Computed values

At the Stillinger-Weber (force field) level, Cd₂Zn₃Te₂Se₃ (Cm, no. 8) shows a unit cell volume of 536.0 Å³ and a number of formula units Z of 2. At the r²SCAN level, CsAuMnTe₂ (Cmme, no. 67) (remark: not the ground state) shows a unit cell volume of 712.1 Å³, a number of atoms in the cell of 20 and a volume per atom of 35.61 Å³. At the r2SCAN+rVV10 level, SnMo3SiN5 (P2/m) shows a unit cell volume of 980.0 Å³ and a number of atoms in the cell of 80. At the HSE06 level, Pd₆AsS (C2, no. 5) shows a conventional cell volume (Z = 4) of 481.9 Å³. At the r²SCAN level, CuMnO3 (Pnma) shows a volume of the unit cell (Z = 4) of 200.6 Å³. At the PBEsol level, Li₂GeWO₆ (P4/m, no. 83) shows a volume of the conventional unit cell of 101.2 Å³ and a number of formula units Z of 1. At the PBEsol level, RuFe₂Al₃ (P4/mmm, no. 123) shows a volume of the unit cell of 72.80 Å³ and a number of formula units Z of 1. At the PBE level, Na₂ClBr (R3̄m, no. 166) shows a volume of the unit cell (hexagonal axes) of 306.9 Å³ and a number of formula units Z of 3. According to r²SCAN, Ge₂C (C222₁, no. 20) has a unit cell volume (Z = 8) of 343.7 Å³ and a volume per atom of 14.32 Å³. At the PBE level, Li₂B₂Se₅ (Cmcm, no. 63) shows a cell volume (Z = 4) of 875.9 Å³. At the PET-OMat-S (machine-learned potential) level, Cu2CdSnTe4 (I-42m) shows a unit cell volume of 497.1 Å³, a number of atoms in the cell of 16 and a volume per atom of 31.07 Å³. According to HSE06+D3, Pb₂MoO₅ (Cc, no. 9) has a unit cell volume (Z = 4) of 468.8 Å³. At the PBE level, ScInAlN₃ (Cm, no. 8) shows a volume of the conventional unit cell (Z = 4) of 324.7 Å³. According to r²SCAN, Ba2SrFeN3 (P4/nmm) has a conventional cell volume (Z = 2) of 295.8 Å³. At the LDA level, Ge2Ga2Se5 (P-3m1) shows a cell volume V (9 atoms) of 186.9 Å³ and a volume per atom of 20.77 Å³. According to r2SCAN+rVV10, cubic perovskite RbPbF3 (Pm-3m) has a conventional cell volume of 108.6 Å³ and a number of formula units Z of 1.